First-principles data

crystal, space group, method, remark, total spin moment [μB per formula unit]
TaNb, Cmmm, r2SCAN meta-GGA, -, 0.00
CaHgSe2, Pmn21, r2SCAN+rVV10, -, 0.00
GeNbTe6, C2/m, r2SCAN meta-GGA, -, 0.00
MnSbF9, P-3, r2SCAN+rVV10, -, 0.00
YCI, C2/m, optB86b-vdW, -, 0.00
HfFeCo2, P4/mmm, r2SCAN meta-GGA, -, 5.51
PrNi2Ge2, I4/mmm, r2SCAN meta-GGA, 4f moments left out, 0.00
Mn2PI, P3m1, DFT-LDA, -, 0.1